Within DFT (r2SCAN), MgHgSn2As4 (I-4) is found to have a unit-cell volume (16 atoms) of 448.8 Å³.
Y5Ga4 (Pnma, No. 62) was studied in DFT (r2SCAN), where its unit-cell volume equals 897.1 Å³, its number of atoms in the cell equals 36 and its volume per atom equals 24.92 Å³.
Within DFT-PBE, BaSr2Nb3O9 (P4/mmm) is found to have a unit-cell volume (Z = 1) of 204.3 Å³.
Ba2IrPdIn4 (Amm2, No. 38) was studied in DFT (r2SCAN), where its unit-cell volume (Z = 2) equals 427.7 Å³.
KTaAs2 (I-42d) was studied in vdW-DF2, where its unit-cell volume (Z = 4) equals 571.3 Å³.
Within WC, In4BrClI2 (Cm, No. 8) is found to have a unit-cell volume (16 atoms) of 512.2 Å³.
Ni3As2O8 (P-1, No. 2) was studied in hybrid DFT (HSE06), where its unit-cell volume (Z = 1) equals 155.2 Å³.
Within DFT-PBEsol, HfGaGe (Imma, No. 74) is found to have a unit-cell volume (12 atoms) of 206.4 Å³.
HgSbAs (R3m, No. 160) was studied in PET-OMat-S (machine-learned potential) (remark: doubtful: it relaxed to a cell whose proportions differ from the given one's by over 8%), where its unit-cell volume (hexagonal axes) equals 277.4 Å³, its number of formula units Z equals 3 and its volume per atom equals 30.83 Å³.
Within DFT-PBEsol, Ti3MoCo2Si3 (Amm2, No. 38) is found to have a unit-cell volume of 239.1 Å³ and a number of atoms in the cell of 18.
Li2SnGeTe4 (Fmm2, No. 42) was studied in DFT (r2SCAN), where its unit-cell volume equals 1018 Å³ and its number of formula units Z equals 4.
Within r2SCAN+rVV10, CuSc2Te2F4 (I4mm) is found to have a unit-cell volume of 741.2 Å³ and a number of atoms in the cell of 36.
Within MACE-MPA-0 (machine-learned potential), ZB indium(III) phosphide is found to have a unit-cell volume of 213.8 Å³, a number of formula units Z of 4 and a volume per atom of 26.72 Å³.
Within MACE-MPA-0 (machine-learned potential), corundum vanadium trioxide (remark: doubtful: it relaxed to a cell whose proportions differ from the given one's by over 8%) is found to have a unit-cell volume (hexagonal axes, Z = 6) of 319.6 Å³.
Within r2SCAN+U, Cs12Cu5V6O24 (C2/m, No. 12) is found to have a unit-cell volume (94 atoms) of 2181 Å³ and a volume per atom of 23.20 Å³.
Cd5S4Se (Imm2, No. 44) was studied in DFT-PBEsol, where its unit-cell volume equals 509.0 Å³ and its number of atoms in the cell equals 20.
MoFe4 (I4/m) was studied in DFT (r2SCAN), where its unit-cell volume equals 123.6 Å³, its number of atoms in the cell equals 10 and its volume per atom equals 12.36 Å³.
Within DFT-PBEsol, HgTe (P3221) is found to have a unit-cell volume (Z = 3) of 179.0 Å³.
Within DFT-PBEsol, Ta2ReB2 (Pmmn, No. 59) is found to have a unit-cell volume of 117.9 Å³ and a number of formula units Z of 2.
Nb3VNi8 (Immm, No. 71) was studied in DFT (r2SCAN), where its unit-cell volume (24 atoms) equals 301.9 Å³.
Ca2YSe3 (C2/m, No. 12) was studied in DFT (r2SCAN), where its unit-cell volume equals 301.7 Å³ and its number of atoms in the cell equals 12.
Si2GeO6 (C222, No. 21) was studied in DFT-PBEsol, where its unit-cell volume equals 263.3 Å³, its number of formula units Z equals 2 and its volume per atom equals 14.63 Å³.
Sc2GaN3 (P6_3/mmc, No. 194) was studied in DFT (r2SCAN), where its unit-cell volume (Z = 2) equals 152.5 Å³.
Within DFT-PBE, Ta6V3Ni3C2 (Imm2, No. 44) is found to have a unit-cell volume of 767.2 Å³, a number of atoms in the cell of 56 and a volume per atom of 13.70 Å³.
Cs2CaCl4 (I4/mmm) was studied in r2SCAN0, where its unit-cell volume equals 499.1 Å³ and its number of formula units Z equals 2.
NaCaVO4 (Cmcm, No. 63) was studied in DFT (r2SCAN), where its unit-cell volume equals 387.5 Å³ and its number of atoms in the cell equals 28.
ZnV2O6 (zinc metavanadate) (Amm2, No. 38) was studied in MACE-MPA-0 (machine-learned potential), where its unit-cell volume equals 285.0 Å³ and its number of atoms in the cell equals 18.
orthorhombic lanthanum lutetium oxide was studied in DFT-PBE, where its unit-cell volume equals 293.9 Å³ and its number of formula units Z equals 4.
Within r2SCAN+U, CsCoMn2O6 (P6_3/mcm, No. 193) is found to have a unit-cell volume (20 atoms) of 297.8 Å³.
ScInN2 (R-3m, No. 166) was studied in DFT (r2SCAN), where its unit-cell volume (hexagonal axes, 12 atoms) equals 143.9 Å³.
InGaPAs (R3m, No. 160) was studied in PET-OMAD-S (machine-learned potential), where its unit-cell volume (hexagonal axes) equals 288.9 Å³, its number of formula units Z equals 3 and its volume per atom equals 24.08 Å³.
GaAl2P2As (Imm2, No. 44) was studied in MACE-MPA-0 (machine-learned potential), where its unit-cell volume (12 atoms) equals 259.3 Å³ and its volume per atom equals 21.61 Å³.